With r2SCAN+D4, we obtain for S$_6$O$_{18}$ (space group No. 148) (species: O2, start: crystal) (remark: the crystal is unstable) a ΔE for O$_2$ release of 2.71 eV per molecule.